DFT results

compound, space group, theory, rms electron group velocity at EF [×10⁵ m/s], maximum plasma frequency [eV]
Ba3GaSb, "C2/m, monoclinic", r2SCAN+rVV10, 2.82, 1.09